compound  space group  system  theory  remark  result
monoclinic La2Sc3Sn4  P2_1/c, no. 14  -  r²SCAN  -  energy above hull 0.0 meV/atom; cohesive energy 4.54 eV/atom; states at Fermi level 0.60 per eV per atom; unenhanced Sommerfeld coefficient 12.60 mJ/(mol K²); density 6.04 g/cm³; formation energy with spin-orbit coupling -0.877 eV/atom
Ti2GaN  R-3m  -  PBEsol+DMFT  -  electronic heat capacity coefficient γ 5.048 mJ/(mol K²)
monoclinic PtCuSb4  P2_1/c, no. 14  -  r²SCAN  -  energy above hull 74 meV/atom; cohesive energy 3.48 eV/atom; states at Fermi level 0.44 per eV per atom; unenhanced Sommerfeld coefficient 6.18 mJ/(mol K²); density 9.07 g/cm³; formation energy with spin-orbit coupling -0.184 eV/atom
melt-quenched amorphous Si44Te56  -  -  r²SCAN+rVV10  a learned potential made the glass  vibrational entropy at 300 K 4.52 k_B per atom; zero-point energy 35.5 meV/atom
PdAl2  Fm-3m  -  PET-OMAD-S (machine-learned potential)  -  lowest optical phonon at the zone centre (negative if imaginary) 244.7 cm⁻¹; mean linear thermal expansion coefficient at 300 K 6.302 10⁻⁶/K; mean Grüneisen parameter at 300 K 1.040; heat capacity at constant pressure at 300 K 68.55 J/(mol K); entropy at 298.15 K 83.13 J/(mol K)
LaGaOS2  Pbcm  -  r²SCAN  -  vibrational entropy (50 K) 12.5 J/(mol K); vibrational entropy (100 K) 42.0 J/(mol K); vibrational entropy (200 K) 96.0 J/(mol K); vibrational entropy (298 K) 136.5 J/(mol K); vibrational entropy (600 K) 217.0 J/(mol K); vibrational entropy (1000 K) 279.0 J/(mol K)
orthorhombic NiPt3Al  Cmcm, no. 63  -  r²SCAN  -  energy above hull 10 meV/atom; cohesive energy 5.66 eV/atom; states at Fermi level 0.56 per eV per atom; unenhanced Sommerfeld coefficient 6.55 mJ/(mol K²); density 15.98 g/cm³; formation energy with spin-orbit coupling -0.575 eV/atom
monoclinic LaPmPdSe3  P2_1/m, no. 11  -  r²SCAN+rVV10  -  energy above hull 46 meV/atom; states at Fermi level 0.02 per eV per atom; unenhanced Sommerfeld coefficient 0.30 mJ/(mol K²); density 6.89 g/cm³
triclinic HfZrVTeSe5  P1, no. 1  -  PBEsol+DMFT  -  electronic heat capacity coefficient γ 51.048 mJ/(mol K²)
MoReGaC  P-3m1  -  PBEsol+DMFT  -  electronic heat capacity coefficient γ 8.980 mJ/(mol K²)
LiZnGe3  Pmc21  temperature: 800, phases: both  r²SCAN  -  change of enthalpy from crystal to melt at 800 K, by ab initio dynamics 53.0 kJ/mol; change of volume from crystal to melt at 800 K, by ab initio dynamics 2.1 %; density of the melt at 800 K, by ab initio dynamics 4.73 g/cm³; density of states at the Fermi level of the melt at 800 K, by ab initio dynamics 0.28 per eV and atom; volume of the crystal at 800 K, by ab initio dynamics 19.97 Å³ per atom
orthorhombic LiCaN  Pnma, no. 62  -  r²SCAN  -  vibrational entropy (50 K) 1.5 J/(mol K); vibrational entropy (100 K) 9.6 J/(mol K); vibrational entropy (200 K) 33.0 J/(mol K); vibrational entropy (298 K) 54.3 J/(mol K); vibrational entropy (600 K) 100.2 J/(mol K); vibrational entropy (1000 K) 137.1 J/(mol K)